Ag2AlGaS4 (C2); rMS-RPBEl (remark: doubtful: it includes the strain energy of another functional's geometry); energy of mixing ΔE_mix (reference states: AgGaS2 and AgAlS2, both in space group I-42d) 1.534 meV per atom